Simulation summary

| Formula | Space group | Case | Theory | Remark | Result | experiment |
|---|---|---|---|---|---|---|
| monoclinic BaGeS₂ | P2₁/c | temperature: 600 K | r2SCAN+rVV10 | - | lattice thermal conductivity 0.55 W/(m K); isotopically pure lattice thermal conductivity 0.55 W/(m K); lattice thermal conductivity in 100 nm grains 0.52 W/(m K); lattice thermal diffusivity 0.36 mm²/s; isochoric heat capacity 1.52 MJ/(m³ K); heat capacity weighted anharmonic linewidth percent of frequency 7.5 | - |
| ZnSeO3 | P21/c | at 300 K | r²SCAN | - | lattice thermal conductivity (a) 3.0 W/(m K); lattice thermal conductivity (b) 2.4 W/(m K); lattice thermal conductivity (c) 2.8 W/(m K) | - |
| defect chalcopyrite CdGa2S4 | I-4 | at 600 K | r²SCAN | - | lattice thermal conductivity 3.2 W/(m K); isotopically pure lattice thermal conductivity 3.3 W/(m K); lattice thermal conductivity in 100 nm grains 1.9 W/(m K); lattice thermal diffusivity 1.8 mm²/s; isochoric heat capacity 1.76 MJ/(m³ K); heat capacity weighted anharmonic linewidth percent of frequency 2.4 | - |
| monoclinic K₃FeO₃ | C2/m | temperature: 300 K | r2SCAN+U | - | lattice thermal conductivity 1.3 W/(m K); isotopically pure lattice thermal conductivity 1.3 W/(m K); lattice thermal conductivity in 100 nm grains 1.2 W/(m K); lattice thermal diffusivity 0.65 mm²/s; isochoric heat capacity 2.02 MJ/(m³ K); heat capacity weighted anharmonic linewidth percent of frequency 6.8 | - |
| ZnCo4O8 | C2/m | at 600 K | r2SCAN+U | - | lattice thermal conductivity (a) 6.7 W/(m K); lattice thermal conductivity (b) 7.3 W/(m K); lattice thermal conductivity (c) 3.0 W/(m K) | - |
| tetragonal zinc gallium telluride (ZnGa₂Te₄) | I4̄2m | temperature: 300 K | r2SCAN+rVV10 | - | lattice thermal conductivity 6.3 W/(m K); isotopically pure lattice thermal conductivity 6.5 W/(m K); lattice thermal conductivity in 100 nm grains 3.6 W/(m K); lattice thermal diffusivity 4.7 mm²/s; isochoric heat capacity 1.33 MJ/(m³ K); heat capacity weighted anharmonic linewidth percent of frequency 0.83 | - |
| monoclinic technetium trichloride (TcCl₃) | C2/m | temperature: 600 K | r2SCAN+rVV10 | - | lattice thermal conductivity 3.6 W/(m K); isotopically pure lattice thermal conductivity 3.6 W/(m K); lattice thermal conductivity in 100 nm grains 2.7 W/(m K); lattice thermal diffusivity 1.9 mm²/s; isochoric heat capacity 1.89 MJ/(m³ K); heat capacity weighted anharmonic linewidth percent of frequency 2.3 | - |
| rhombohedral SrTi(BO₃)₂ | R3̄ | temperature: 600 K | r²SCAN | - | lattice thermal conductivity (a) 3.6 W/(m K); lattice thermal conductivity (b) 3.6 W/(m K); lattice thermal conductivity (c) 1.8 W/(m K) | - |
| monoclinic CaLa₂HfO₆ | P2₁/c | temperature: 300 K | r²SCAN | - | lattice thermal conductivity 2.3 W/(m K); isotopically pure lattice thermal conductivity 2.3 W/(m K); lattice thermal conductivity in 100 nm grains 1.7 W/(m K); lattice thermal diffusivity 0.97 mm²/s; isochoric heat capacity 2.37 MJ/(m³ K); heat capacity weighted anharmonic linewidth percent of frequency 4.3 | - |
| rhombohedral CdGaSbS | R3m | temperature: 600 K | r2SCAN+rVV10 | - | lattice thermal conductivity 5.1 W/(m K); isotopically pure lattice thermal conductivity 5.1 W/(m K); lattice thermal conductivity in 100 nm grains 2.9 W/(m K); lattice thermal diffusivity 3.3 mm²/s; isochoric heat capacity 1.52 MJ/(m³ K); heat capacity weighted anharmonic linewidth percent of frequency 2.5 | - |
| orthorhombic Li₆Sr₃Nb₂O₁₁ | Pmma | temperature: 300 K | r²SCAN | - | lattice thermal conductivity 2.3 W/(m K); isotopically pure lattice thermal conductivity 2.3 W/(m K); lattice thermal conductivity in 100 nm grains 2.0 W/(m K); lattice thermal diffusivity 0.84 mm²/s; isochoric heat capacity 2.76 MJ/(m³ K); heat capacity weighted anharmonic linewidth percent of frequency 4.9 | - |
| tetragonal FeAuO₄ | I4₁md | temperature: 300 K | r2SCAN+U | - | lattice thermal conductivity 16 W/(m K); isotopically pure lattice thermal conductivity 16 W/(m K); lattice thermal conductivity in 100 nm grains 9.3 W/(m K); lattice thermal diffusivity 5.5 mm²/s; isochoric heat capacity 2.86 MJ/(m³ K); heat capacity weighted anharmonic linewidth percent of frequency 0.98 | - |
| orthorhombic RbSm₂CuS₄ | Cmcm | temperature: 600 K | r²SCAN | - | lattice thermal conductivity (a) 1.8 W/(m K); lattice thermal conductivity (b) 1.0 W/(m K); lattice thermal conductivity (c) 1.1 W/(m K) | - |
| rhombohedral Mg₂AlCr₃S₈ | R3̄m | temperature: 600 K | r²SCAN | - | lattice thermal conductivity 8.3 W/(m K); isotopically pure lattice thermal conductivity 8.4 W/(m K); lattice thermal conductivity in 100 nm grains 5.0 W/(m K); lattice thermal diffusivity 3.9 mm²/s; isochoric heat capacity 2.12 MJ/(m³ K); heat capacity weighted anharmonic linewidth percent of frequency 1.4 | - |
| hexagonal gallium(II) telluride | - | temperature: 600 K | r2SCAN+rVV10 | - | lattice thermal conductivity 5.5 W/(m K); isotopically pure lattice thermal conductivity 5.6 W/(m K); lattice thermal conductivity in 100 nm grains 3.4 W/(m K); lattice thermal diffusivity 4.0 mm²/s; isochoric heat capacity 1.35 MJ/(m³ K); heat capacity weighted anharmonic linewidth percent of frequency 1.7 | - |
| DyGaO3 | Pnma | at 300 K | r²SCAN | - | lattice thermal conductivity 7.1 W/(m K); isotopically pure lattice thermal conductivity 7.2 W/(m K); lattice thermal conductivity in 100 nm grains 4.5 W/(m K); lattice thermal diffusivity 2.4 mm²/s; isochoric heat capacity 2.97 MJ/(m³ K); heat capacity weighted anharmonic linewidth percent of frequency 2.2 | - |
| anti-CdI2-type tantalum hemicarbide | - | temperature: 600 K | r²SCAN | metallic, and in good metals electrons carry most of the heat; by r2SCAN, their part is 52 W/(m K) at 300 K; the lattice part leaves out scattering by electrons, so may be too high | lattice thermal conductivity (a) 110 W/(m K); lattice thermal conductivity (b) 110 W/(m K); lattice thermal conductivity (c) 39 W/(m K) | - |
| Sr2AlO3F | P4/nmm | at 600 K | r²SCAN | - | lattice thermal conductivity (a) 4.5 W/(m K); lattice thermal conductivity (b) 4.5 W/(m K); lattice thermal conductivity (c) 1.6 W/(m K) | - |
| AgCuCdSnSe4 | I-4 | at 300 K | r2SCAN+rVV10 | - | lattice thermal conductivity 1.3 W/(m K); isotopically pure lattice thermal conductivity 1.3 W/(m K); lattice thermal conductivity in 100 nm grains 0.89 W/(m K); lattice thermal diffusivity 0.84 mm²/s; isochoric heat capacity 1.54 MJ/(m³ K); heat capacity weighted anharmonic linewidth percent of frequency 4.6 | - |
| tetragonal Ti₂Ni₂GeSb | I4̄2d | temperature: 600 K | r²SCAN | metallic, and in good metals electrons carry most of the heat; the lattice part leaves out scattering by electrons, so may be too high | lattice thermal conductivity (a) 4.8 W/(m K); lattice thermal conductivity (b) 4.8 W/(m K); lattice thermal conductivity (c) 4.7 W/(m K) | - |
| boron trioxide-II | - | temperature: 300 K | r²SCAN | - | lattice thermal conductivity 110 W/(m K); isotopically pure lattice thermal conductivity 110 W/(m K); lattice thermal conductivity in 100 nm grains 45 W/(m K); lattice thermal diffusivity 45 mm²/s; isochoric heat capacity 2.49 MJ/(m³ K); heat capacity weighted anharmonic linewidth percent of frequency 0.35 | B2O3 (amorphous): thermal conductivity 0.52 W/(m K) (298 K, hot-wire) |
| monoclinic calcium aluminum pentahydride (CaAlH₅) | P2₁/c | temperature: 600 K | r²SCAN | - | lattice thermal conductivity 2.8 W/(m K); isotopically pure lattice thermal conductivity 2.8 W/(m K); lattice thermal conductivity in 100 nm grains 2.5 W/(m K); lattice thermal diffusivity 0.94 mm²/s; isochoric heat capacity 2.96 MJ/(m³ K); heat capacity weighted anharmonic linewidth percent of frequency 6.4 | - |
| orthorhombic YMnO3 | Pnma | at 600 K | r2SCAN+U | - | lattice thermal conductivity 3.2 W/(m K); isotopically pure lattice thermal conductivity 3.2 W/(m K); lattice thermal conductivity in 100 nm grains 2.8 W/(m K); lattice thermal diffusivity 0.94 mm²/s; isochoric heat capacity 3.41 MJ/(m³ K); heat capacity weighted anharmonic linewidth percent of frequency 4.1 | - |
| orthorhombic Y₂BiIrO₈ | Cmmm | temperature: 300 K | r²SCAN | - | lattice thermal conductivity 14 W/(m K); isotopically pure lattice thermal conductivity 14 W/(m K); lattice thermal conductivity in 100 nm grains 8.3 W/(m K); lattice thermal diffusivity 5.8 mm²/s; isochoric heat capacity 2.39 MJ/(m³ K); heat capacity weighted anharmonic linewidth percent of frequency 1.4 | - |
| zircon-type yttrium orthovanadate | - | temperature: 600 K | r²SCAN | - | lattice thermal conductivity (a) 4.0 W/(m K); lattice thermal conductivity (b) 4.0 W/(m K); lattice thermal conductivity (c) 5.7 W/(m K) | - |
| hexagonal Ca₃Sn₂S₇ | P6₃ | temperature: 600 K | r2SCAN+rVV10 | - | lattice thermal conductivity (a) 1.0 W/(m K); lattice thermal conductivity (b) 1.0 W/(m K); lattice thermal conductivity (c) 2.4 W/(m K) | - |
| Cu6TaNbTe8 | P-4m2 | at 300 K | r2SCAN+rVV10 | - | lattice thermal conductivity 5.0 W/(m K); isotopically pure lattice thermal conductivity 5.1 W/(m K); lattice thermal conductivity in 100 nm grains 2.5 W/(m K); lattice thermal diffusivity 3.2 mm²/s; isochoric heat capacity 1.55 MJ/(m³ K); heat capacity weighted anharmonic linewidth percent of frequency 1.1 | - |
| rhombohedral Ba₈SrSb₆ | R3̄ | temperature: 600 K | r2SCAN+rVV10 | - | lattice thermal conductivity 0.54 W/(m K); isotopically pure lattice thermal conductivity 0.54 W/(m K); lattice thermal conductivity in 100 nm grains 0.45 W/(m K); lattice thermal diffusivity 0.57 mm²/s; isochoric heat capacity 0.95 MJ/(m³ K); heat capacity weighted anharmonic linewidth percent of frequency 7.5 | - |
| trigonal ScAlTeO₆ | P3̄1c | temperature: 300 K | r²SCAN | - | lattice thermal conductivity 13 W/(m K); isotopically pure lattice thermal conductivity 13 W/(m K); lattice thermal conductivity in 100 nm grains 8.1 W/(m K); lattice thermal diffusivity 4.9 mm²/s; isochoric heat capacity 2.66 MJ/(m³ K); heat capacity weighted anharmonic linewidth percent of frequency 0.86 | - |
| orthorhombic BaCaSi | Pnma | temperature: 600 K | r²SCAN | - | lattice thermal conductivity (a) 0.91 W/(m K); lattice thermal conductivity (b) 1.1 W/(m K); lattice thermal conductivity (c) 0.98 W/(m K) | - |
| Hf2N2S | P-3m1 | at 300 K | r²SCAN | - | lattice thermal conductivity (a) 16 W/(m K); lattice thermal conductivity (b) 16 W/(m K); lattice thermal conductivity (c) 8.5 W/(m K) | - |
| orthorhombic SrGe₂B₂O₈ | Pnma | temperature: 600 K | r²SCAN | - | lattice thermal conductivity (a) 2.0 W/(m K); lattice thermal conductivity (b) 2.2 W/(m K); lattice thermal conductivity (c) 1.7 W/(m K) | - |